First-principles data

CeCu2NpO2S2 [P4mm] by r2SCAN shifted to the HSE06 gap -> calculated offset of the absorption onset above the band gap 0.35 eV, energy at which direct absorption first reaches 10 per micrometre 3.12 eV, linear absorption coefficient (direct transitions, 589 nm) 0.00 per μm, ideal solar cell efficiency η (thickness L = 0.5 μm, direct absorption) 12.1 %
LaScPd6 intermetallic [P4/mmm] by r2SCAN -> imaginary part of the interband dielectric function at 3 eV 17, imaginary part of the interband dielectric function at 5 eV 9.8